formula & space group & functional & unit-cell volume (11 atoms) [Å³] & volume per atom [Å³] \\
\hline
trigonal MgAl$_2$H$_8$ & P$\bar{3}$m1, No. 164 & PBE+D3(BJ) & 133.3 & 12.11 \\